Simulation summary

* Sr2Ca3As4 (P21/c), at 300 kelvin: r²SCAN+rVV10 cubic force at classical thermal amplitudes (% of harmonic) 18, 4ph percentage of the scattering rate of heat-carrying modes 11, percentage of κ_lat carried by phonon coherences 12
* NbS2Br2 (P-1), at 600 kelvin: r²SCAN+rVV10 cubic force at classical thermal amplitudes (% of harmonic) 21, 4ph percentage of the scattering rate of heat-carrying modes 9, percentage of κ_lat carried by phonon coherences 6